Computed values

| Compound | Symmetry | Theory | Remark | Result |
|---|---|---|---|---|
| amorphous Ta0.74Si0.18Ge0.08O2.37 | - | r2SCAN+rVV10 | a learned potential made the glass; this method failed its lab check; its conductivities tend to be low | κAF(600 K) 0.734 W/(m·K) |
| Ir2BiBa3O9 | C2/c | r²SCAN | - | total magnetic moment per atom 0.00 Bohr magnetons per atom |